Calculations on Al2In3P3Sb2 [Imm2] with TM yield a hole eff. mass (directional harmonic avg.) of 0.198 m_e and a median optical transition energy of 3.836 eV.